{"formula": "Zr₂HfB₂", "sg": "C2/m", "xc": "DFT-PBEsol", "remark": "doubtful: it relaxed to a cell whose proportions differ from the given one's by over 8%", "conventional cell volume [Å³]": 164.4, "number of formula units Z": 2, "volume per atom [Å³]": 16.44}
{"formula": "BNH5F", "sg": "Cmc21", "xc": "HSE06+D3", "remark": "doubtful: two programs disagree under rev-vdW-DF2", "conventional cell volume (Z = 4) [Å³]": 259.6}
{"formula": "AuMnO₃", "sg": "P2₁/m", "xc": "DFT-PBEsol", "remark": "not the ground state", "conventional cell volume [Å³]": 127.4, "number of atoms in the cell": 10}
{"formula": "PdNiSi2", "sg": "Pmn21", "xc": "PET-OMat-S (machine-learned potential)", "conventional cell volume [Å³]": 109.1, "number of formula units Z": 2, "volume per atom [Å³]": 13.64}
{"formula": "Rb4TlBi(IO3)10", "sg": "C2", "xc": "DFT-r2SCAN", "conventional cell volume (92 atoms) [Å³]": 1595}
{"formula": "SnCdPAs", "sg": "R3m", "xc": "PBE+D3(BJ)", "conventional cell volume (hexagonal axes, 12 atoms) [Å³]": 327.2}
{"formula": "Au₂TiHf", "sg": "P4mm", "xc": "DFT (LDA)", "conventional cell volume [Å³]": 68.78, "number of formula units Z": 1, "volume per atom [Å³]": 17.19}
{"formula": "InGa3SbAs3", "sg": "Pmm2", "xc": "mBEEF", "conventional cell volume [Å³]": 206.7, "number of formula units Z": 1}
{"formula": "Ti₄SeS", "sg": "P6̄m2", "xc": "DFT-r2SCAN", "conventional cell volume [Å³]": 100.7, "number of atoms in the cell": 6}
{"formula": "BaY2O4", "sg": "Fd-3m", "xc": "DFT-PBEsol", "conventional cell volume (56 atoms) [Å³]": 965.3, "volume per atom [Å³]": 17.24}
{"formula": "Pd₈Ge₃Si", "sg": "P6̄m2", "xc": "DFT-r2SCAN", "conventional cell volume [Å³]": 178.0, "number of atoms in the cell": 12}
{"formula": "InMgRbCl₆", "sg": "P312", "xc": "r2SCAN+rVV10", "conventional cell volume [Å³]": 264.7, "number of atoms in the cell": 9, "volume per atom [Å³]": 29.41}
{"formula": "Y2Sc3GaN6", "sg": "C2/m", "xc": "DFT-HSE06", "conventional cell volume (24 atoms) [Å³]": 291.9}
{"formula": "ZnGaInO₄", "sg": "R3m", "xc": "DFT-r2SCAN", "conventional cell volume (hexagonal axes) [Å³]": 244.5, "number of formula units Z": 3}
{"formula": "Ca4SeTe3", "sg": "R3m", "xc": "PET-OMat-S (machine-learned potential)", "conventional cell volume (hexagonal axes, 24 atoms) [Å³]": 1020}
{"formula": "zircon-type YAsO₄", "sg": "I4₁/amd", "xc": "DFT-PBEsol", "conventional cell volume [Å³]": 313.7, "number of formula units Z": 4}
{"formula": "ZnCdSe₂", "sg": "R3m", "xc": "Stillinger-Weber (force field)", "conventional cell volume (hexagonal axes) [Å³]": 300.9, "number of formula units Z": 3}
{"formula": "AuCaSb", "sg": "P6₃/mmc", "xc": "DFT-r2SCAN", "conventional cell volume [Å³]": 154.0, "number of atoms in the cell": 6}
{"formula": "BNbO₄", "sg": "F4̄3m", "xc": "DFT-PBEsol", "conventional cell volume [Å³]": 438.5, "number of formula units Z": 4}
{"formula": "GaZnAg", "sg": "P3m1", "xc": "DFT-r2SCAN", "conventional cell volume (3 atoms) [Å³]": 48.72, "volume per atom [Å³]": 16.24}
{"formula": "Pt13As2S24", "sg": "C2/m", "xc": "DFT-r2SCAN", "conventional cell volume (Z = 2) [Å³]": 1582, "volume per atom [Å³]": 20.28}
{"formula": "Nb₄LaO₆", "sg": "P4/mmm", "xc": "DFT-r2SCAN", "conventional cell volume (11 atoms) [Å³]": 139.8}
{"formula": "Al₈Ni₄CuCo", "sg": "P2/m", "xc": "MACE-MPA-0 (machine-learned potential)", "conventional cell volume [Å³]": 186.5, "number of formula units Z": 1}
{"formula": "HfSe2", "sg": "I41/amd", "xc": "DFT-PBE", "conventional cell volume [Å³]": 324.0, "number of formula units Z": 4}
{"formula": "aragonite (CaCO₃)", "xc": "DFT-HSE06", "conventional cell volume [Å³]": 228.2, "number of formula units Z": 4}
{"formula": "Ga₂La₃", "sg": "I4/mmm", "xc": "AM05", "conventional cell volume (Z = 2) [Å³]": 269.4}
{"formula": "VBiLi₂O₆", "sg": "P4/m", "xc": "DFT (LDA)", "conventional cell volume (10 atoms) [Å³]": 108.0, "volume per atom [Å³]": 10.80}
{"formula": "InTlRb₂H₄", "sg": "Pmmn", "xc": "DFT-HSE06", "conventional cell volume (Z = 2) [Å³]": 390.4}
{"formula": "Bi₄GeTe₇", "sg": "P3̄m1", "xc": "DFT-PBEsol", "conventional cell volume (12 atoms) [Å³]": 386.9}
{"formula": "PbAu₃", "sg": "Fm3̄m", "xc": "PET-OMat-S (machine-learned potential)", "conventional cell volume [Å³]": 333.6, "number of formula units Z": 4}
{"formula": "Ti3WIrCu5", "sg": "Amm2", "xc": "PET-MAD-S 1.6 (machine-learned potential)", "conventional cell volume [Å³]": 273.9, "number of formula units Z": 2, "volume per atom [Å³]": 13.69}
{"formula": "TiHfCSi", "sg": "Pm", "xc": "PET-OMAD-S (machine-learned potential)", "conventional cell volume [Å³]": 110.6, "number of formula units Z": 2}